Calculated properties

Pt6UEr(113) surface in P4/mmm by r2SCAN+rVV10 → specific surface energy 2.2 J m-2
ZrFeO4 in P2_1/c by r2SCAN+U → mass density 5.15 g/cm3, decomposition energy (negative if stable) 192 meV/atom